First-principles data

formula & symmetry & case & functional & result \\
\hline
NbSe$_2$Br$_2$ & C2/m & - & HSE06+SOC & σ/τ (undoped, best-conducting axis, 900 K) 0.0011 ×10¹⁸ per Ω m s; second-largest eigenvalue of the σ/τ tensor at zero doping and 900 K 0.00037 ×10¹⁸ per Ω m s; lowest principal conductivity over scattering time at 900 K without doping 0.00015 ×10¹⁸ per Ω m s \\
MgRuGa & Pmmm & - & GGA-PBEsol & Poisson's ratio from the Hill-averaged bulk and shear moduli 0.290; polycrystalline longitudinal sound velocity 5.445 km s⁻¹; isotropic aggregate V$_S$ 2.961 km s⁻¹; elastic-constant Debye temperature T$_D$ 375.7 K \\
CaFe$_2$P$_2$ & I4/mmm & - & r²SCAN & calculated band-gap energy 0.0 eV \\
Ba$_3$SiO & Pnma & temperature: 300 K & r2SCAN+rVV10 & median phonon MFP for thermal transport 9.4 nm; median group velocity v$_g$ of the heat carriers 1.7 km s⁻¹; τ$_{median}$ of heat-conducting phonons 6.3 ps \\
Ni$_8$Ir$_2$Zn & C2/m & - & r²SCAN & cell volume per atom 12 Å³/atom \\
La$_4$MgIn$_3$ & R-3m & - & rev-vdW-DF2 & average DOS within approximately ±0.2 eV of the Fermi level 0.862 states/eV per atom \\
Y$_2$ScSi$_2$ & P4/mbm & - & r²SCAN & 4d-projected local density of states at the Fermi level per eV per yttrium atom 0.58; 3d-projected local density of states at the Fermi level per eV per scandium atom 0.93; 3p-projected local density of states at the Fermi level per eV per silicon atom 0.16 \\
Er$_4$Co$_3$Ga$_{16}$ & P4/mmm & - & r²SCAN & Im ε$_{inter}$ at ħω = 3 eV 24; Im ε$_{inter}$ at ħω = 5 eV 8.6 \\
ScFeOs & Imma & - & r²SCAN & ε′(633 nm) -2.8; imaginary part of the dielectric function at 633 nm 26 \\
Hf$_3$O$_3$N$_2$ & Cmc2$_1$ & - & r2SCAN shifted to the HSE06 gap & RI (long-wavelength limit) 2.19; high-frequency dielectric constant ε$_∞$ 4.82; 589 nm refractive index 2.26; long-wavelength Δn 0.119; birefringence (λ = 589 nm) 0.132; Abbe number V$_d$ 28 \\
ordered Mg$_{0.5}$Zn$_{4.5}$Cu & P6/mmm & - & r²SCAN & average QTAIM atomic volume of Mg 6.4 Å^3; average QTAIM atomic volume of Cu 13.3 Å^3; average QTAIM atomic volume of Zn 15.4 Å^3 \\
R3m GeTe(11-20) on P-3m1 TiS2(0001) & - & - & r2SCAN+rVV10 with HSE06 band edges & valence-band offset (GeTe minus TiS$_2$) 0.470 eV; conduction-band offset (GeTe minus TiS$_2$) 0.561 eV \\